HSE06 predicts that BaS3 (C2/m) has a cell volume V of 197.5 Å³, a number of atoms in the cell of 8 and a volume per atom of 24.69 Å³.
PBEsol predicts that PtTa$_{2}$ (I4/mmm) has a volume of the unit cell (6 atoms) of 99.31 Å³.
r2SCAN gives Sc$_{4}$PdLi$_{2}$Si$_{8}$O$_{24}$ (P-1) a unit cell volume of 466.4 Å³ and a number of formula units Z of 1.
EAM (force field) predicts that CuAg (P4/mmm) has a volume of the unit cell (2 atoms) of 29.82 Å³.
PBEsol predicts that AlSc$_{3}$N$_{4}$ (Cmmm) has a volume of the unit cell of 167.9 Å³ and a number of formula units Z of 2.
PBEsol gives Au$_{2}$NaRb$_{3}$P$_{2}$ (Pm) a cell volume V of 228.6 Å³ and a number of formula units Z of 1.
PBEsol gives InSc$_{2}$Na$_{3}$S$_{6}$ (C2/m) a volume of the conventional unit cell of 481.8 Å³ and a number of atoms in the cell of 24.
PBEsol gives manganese metagermanate (C2/c) (remark: not the ground state) a unit cell volume of 470.4 Å³ and a number of atoms in the cell of 40.